At the r²SCAN level, UIrB3 [P63/mmc] shows an unsigned quadrupole coupling constant (QCC) of B of 0.761 MHz and a frequency of the uppermost B NQR line of 0.434 MHz.

At the r2SCAN+U level, NaNp2F8 [P-1] shows a formation energy of -3.86 eV per atom.

According to r2SCAN+rVV10 shifted to the HSE06 gap, C6H12CuN2O4 [P21/c] has a static refractive index n(0) of 1.63, an ion-clamped dielectric constant of 2.65, a refractive index at 589 nm of 1.65, a Δn(λ → ∞) of 0.147, a birefringence (λ = 589 nm) of 0.161 and an Abbe number V_d of 53.

According to r²SCAN, Ca2MgZn2 [C2/c] has an unscreened Drude plasma energy of 4.07 eV, a minimum principal-axis bare plasma energy ħω_p,min of 3.35 eV, a lowest plasmon energy of 10.60 eV, a negative of the ratio of the real to the imaginary part of the permittivity at 633 nm of 2.1, a solar absorptance α_s (opaque) of 21 % and a fraction of daylight transmitted by a 10-nm-thick film of 46 %.

At the r²SCAN level, the (001) surface of Sr2Cu(PO4)2 [C2/m] (outermost layer O, subsurface O and Sr) shows a calculated band gap at the surface of 1.88 eV.

According to LDA, HgPb3S2Se2 [Pmm2] has a density of electronic states g(E) within roughly 0.2 eV on either side of the Fermi level of 0.106 states/eV per atom.

According to r²SCAN, tetragonal Na3SbS4 [P-421c] has a root-mean-square displacement of sodium along the c axis at 298 K of 0.200 Å, an rms displacement of Na perpendicular to c at 298 K of 0.220 Å, a root-mean-square displacement of antimony along the c axis at 298 K of 0.130 Å, an rms displacement of Sb perpendicular to c at 298 K of 0.120 Å, a root-mean-square displacement of sulfur along the c axis at 298 K of 0.166 Å and an rms displacement of S perpendicular to c at 298 K of 0.151 Å.

According to HSE, the point defect C_O in a-Ti–O (33.3 at.% Ti and 66.7 at.% O) (remark: this method missed its lab check; a learned potential made the glass; only 2 of 6 sites gave a value) has a std. dev. over sites, vertical level vs. VBM, -1 → 0 of 0.16 eV and a std. dev. over sites, vertical level vs. VBM, -1 → -2 of 0.22 eV.

According to r²SCAN, KP3O8 [P-3] has an electric field gradient V_zz at K of 2.42 ×10²¹ V/m², a quadrupole asymmetry parameter for potassium of 0.00, an unsigned quadrupole coupling constant (QCC) of K of 3.53 MHz and a frequency of the uppermost K NQR line of 1.76 MHz.

According to r²SCAN, Pb4AlSb3O13 [R3m] has a shortest Al–O bond length of 1.94 Å, a shortest Sb–O bond length of 1.95 Å and a shortest Pb–O bond length of 2.27 Å.

At the r²SCAN level, Y3IrPt2In3 [P-62m] shows an indium 5s occupation number per atom of 1.1, a DOS-weighted average of E − E_F over occupied In 5s states of -6.02 eV, an indium 5p occupation number per atom of 2.2 and a DOS-weighted average of E − E_F over occupied In 5p states of -2.84 eV.

According to r²SCAN, a random solid solution of YTa0.25Nb0.75O4 [C2/c] has a ⟨d_NN(Nb–O)⟩ of 1.89 Å and a ⟨d_NN(Ta–O)⟩ of 1.90 Å.

According to r²SCAN, Ti2Rh3Zn [P-3m1] has a spectral reflectance R(λ) at 450 nm of 52 %, a spectral reflectance R(λ) at 550 nm of 49 %, a spectral reflectance R(λ) at 633 nm of 47 % and a spectral reflectance R(λ) at 650 nm of 48 %.

According to r2SCAN+rVV10, amorphous Si36Ge28Se36 (remark: a learned potential made the glass) has a density ρ of 3.93 g cm⁻³.

According to r²SCAN, Mg2RhSi2 [C2/m] has a stiffness matrix element C11 of 174 GPa, a stiffness matrix element C12 of 64.0 GPa, a stiffness matrix element C13 of 73.4 GPa, a stiffness matrix element C22 of 172 GPa, a stiffness matrix element C23 of 70.5 GPa and a stiffness matrix element C33 of 164 GPa.

At the r2SCAN+rVV10 level, the (0001) surface of Bi3TeS2 [P-3m1] (outermost layer S, subsurface Bi) shows an E_surf of 0.15 J/m2.